Calculations on ordered Mg$_{0.75}$Zn$_{0.25}$Se [Pmn2$_{1}$, no. 31] (temperature: 900, bands: hse06, carriers: holes, doping: 19) with AMSET without the carriers' screening of phonons (r2SCAN's bands fitted to HSE06's, with spin-orbit coupling) yield an AMSET-predicted Seebeck coefficient α at n$_{h}$ = 10¹⁹ cm⁻³ and T = 900 K of 502 μV K⁻¹, an AMSET power factor S²σ at optimal hole doping at 900 K of 4.6 μW/(cm K²), a doping-optimised p-type AMSET power factor along the most favourable axis at 900 K of 5.9 μW/(cm K²), an AMSET peak σS² along the most favorable axis divided by σS² along the least favorable axis at equal p-type doping and 900 K of 1.5 and a ZT_max (p-type, T = 900 K, κ$_{ph}$ assumed) of 0.35.

With AMSET without the carriers' screening of phonons (r2SCAN's bands fitted to HSE06's, with spin-orbit coupling), we obtain for Ga$_{4}$SrSe$_{7}$ [Pc, no. 7] (temperature: 900, bands: hse06, carriers: holes, doping: 19) an AMSET-predicted Seebeck coefficient α at n$_{h}$ = 10¹⁹ cm⁻³ and T = 900 K of 532 μV K⁻¹, an AMSET power factor S²σ at optimal hole doping at 900 K of 1.7 μW/(cm K²), a doping-optimised p-type AMSET power factor along the most favourable axis at 900 K of 3.9 μW/(cm K²), an AMSET peak σS² along the most favorable axis divided by σS² along the least favorable axis at equal p-type doping and 900 K of 8.6 and a ZT_max (p-type, T = 900 K, κ$_{ph}$ assumed) of 0.15.